Computed values

| Crystal | Space group | Functional | Remark | Result |
|---|---|---|---|---|
| ordered Ta0.25Nb0.75Zn2 | P3m1, #156 | r²SCAN | - | E_form -0.21 eV/atom |
| Ba2RhIn | Cm | r2SCAN+rVV10 | - | calculated VBM–CBM gap 0.00 eV |
| Ca4PBr5 | C2/m, #12 | DFT-LDA | - | electron effective mass m* 0.56 m_0 |
| Ag3SbS3 | P21/c | r²SCAN | - | incompressibility 30 GPa |
| Y2IrPtGa4 | Amm2, #38 | r²SCAN | - | interband ε2 at 3 eV 14; interband ε2 at 5 eV 10 |
| DyAgCu3Au | Cm, #8 | GGA-PBEsol | - | volume per atom 15.7 A^3/atom |
| Ac3WO7 | Cmcm | r2SCAN+U | - | hole effective mass along [001] 1.8 m_0; hole effective mass along b 6.3 m_0; hole effective mass along the a axis 18 m_0 |
| Ag2CdSiO4 | I-4 | r²SCAN | has imaginary modes | maximum imaginary frequency in the phonon spectrum (given as negative) -91 1/cm |
| Rb3K2NaI6 | C2/m, #12 | r2SCAN+rVV10 | - | calculated VBM–CBM gap 4.38 eV |
| Fm-3m Al(100) on R-3 CaSnF6(01-12) | - | r2SCAN+rVV10 | - | shortest film–substrate distance 1.91 Å; interfacial dipole energy 1.09 eV |
| C8H3Cl3N2O2 | P-1, #2 | r2SCAN+rVV10 | - | hull distance 217 meV atom⁻¹; E_coh 5.13 eV/atom; calculated density 1.91 g/cc |
| MgCrSF5 | P1 | r2SCAN+U | - | dE_g/dP 66.1 meV/GPa; calculated volume deformation potential of the band gap aV -0.50 eV; calculated V(∂Eg^dir/∂V) -0.53 eV; logarithmic volume derivative of the magnetic moment 0.02; inverse volume compressibility 7.6 GPa |